Calculated properties

Mg3Y6Cu2Ni (#65) by PET-OMat-S (machine-learned potential) → frequency of the lowest Γ-point optical mode (negative values denote imaginary frequencies) 66.29 cm⁻¹
Na2AgIrF8 (P2/m) by DFT (r2SCAN) → V/N 14.2 Å^3/atom
rock-salt SrO (Fm-3m), La on Sr's site, in the growth that favours it most by r2SCAN with HSE06 band edges (remark: further charges may be stable) → formation energy E_f of the defect with charge +1 for a Fermi level at the top of the valence band -4.04 eV, formation energy E_f of the defect with charge 0 for a Fermi level at the top of the valence band 0.73 eV
V5W2Mo5 (#12) by DFT (r2SCAN) → partial DOS of V 3d states at E_F per eV and V atom 0.71, partial DOS of W 5d states at E_F per eV and W atom 0.31, partial DOS of Mo 4d states at E_F per eV and Mo atom 0.32
AgLaSb2O5 (#13) by the learned potential PET-MAD, at its own relaxed structure and not DFT's → V_0 (MLIP-relaxed structure) 15.47 Å^3/atom, MLIP formation energy (MLIP-relaxed structures) -1.865 eV per atom, ML-potential decomposition energy (negative if stable, all structures relaxed with the same potential) 123 meV/atom
Ni2RhPt8 (#2) by DFT (r2SCAN) → average Bader volume of Ni 10.1 Å^3, average Bader volume of Rh 13.6 Å^3, average Bader volume of Pt 15.8 Å^3
Na3NiO3 (#2) by DFT (r2SCAN) (remark: without scattering by spins) → BTE-calculated LTC along the a axis at 300 K using r2SCAN 2.40 W/m·K, b-axis lattice thermal conductivity at 300 K from the Boltzmann transport equation with r2SCAN 2.87 W/m·K, lattice thermal conductivity along the c axis at 300 K (BTE, r2SCAN) 2.64 W/m·K, r2SCAN-BTE orientationally averaged lattice thermal conductivity at 300 K in the isotopically pure limit 2.65 W/m·K, r2SCAN Boltzmann-transport lattice thermal conductivity κ_l along the best-conducting direction at 300 K 2.93 W/m·K
PdZn2Al6 (#71) by DFT (r2SCAN) → average Bader volume of Pd 35.5 Å^3, average Bader volume of Zn 28.3 Å^3, average Bader volume of Al 10.4 Å^3